Simulation summary

At the DFT-r2SCAN level, hexagonal C₂TiW (P6₃/mmc) shows a transport spin polarization (negative if minority spins dominate) of 0.00 %, a minimum plasma energy ħω_p over all directions of 1.58 eV, a maximum directional plasma frequency ωp,max of 2.03 eV, a ρ × λ of 58.4 10⁻¹⁶ Ω m², a (ρλ)_min (best transport axis) of 51.8 10⁻¹⁶ Ω m² and a product of bulk resistivity and mean free path along the least favourable axis of 78.7 10⁻¹⁶ Ω m².